First-principles data

Formula & Space group & System & Functional & Theoretical min. direct gap [eV] \\
\hline
CaPtO3 & P63/mmc & - & HSE06 & 3.635 \\
AlB$_3$N$_4$ & No. 215 & [111] axis strained uniaxially by -3% & LDA & 3.196 \\
LaBrClI & Pm & - & DSH & 4.767 \\
TlTeS & P1 & +2.25% biaxial strain in the (001) plane, other dimensions held & PBEsol & 0.676 \\
CdNa$_2$GeSe$_3$Te & No. 8 & in the Ag$_2$CdGeSe$_3$Te lattice & optB88-vdW & 0.874 \\
C$_{20}$H$_8$S$_2$ & No. 14 & P = 3 GPa & DD-r2SCANH & 2.957 \\
ordered InSe$_{0.75}$S$_{0.25}$ & No. 160 & - & HSE06+D3(BJ) & 1.246 \\
ordered MgTe$_{0.25}$Se$_{0.75}$ & No. 221 & - & HISS & 2.438 \\
Ca$_2$NI & No. 194 & biaxially strained by +1% in the (10-10) plane & HSE06 & 3.414 \\
HgSnSe$_2$ & No. 186 & - & rVV10 & 0.361 \\
Hg$_4$PbSe$_2$Te$_3$ & No. 119 & - & AM05 & 0.310 \\
BiLaCs$_2$Te$_4$ & No. 10 & - & PBEsol & 1.571 \\